First-principles data

At the r2SCAN+rVV10 level, Li₂Pt₃S₄ [P2₁/c, no. 14] shows a volume of the conventional unit cell (Z = 2) of 287.5 Å³.

According to r2SCAN+rVV10, Ta₂NiO₄Se₂ [P1̄, no. 2] has a volume of the conventional unit cell (Z = 2) of 282.6 Å³ and a volume per atom of 15.70 Å³.

According to DFT (PBEsol), In4TeS3 [Fmm2] has a unit cell volume of 837.9 Å³ and a number of atoms in the cell of 32.

According to HSE06 hybrid DFT, AlCo₂Ga [Fm3̄m, no. 225] has a cell volume V of 180.0 Å³ and a number of formula units Z of 4.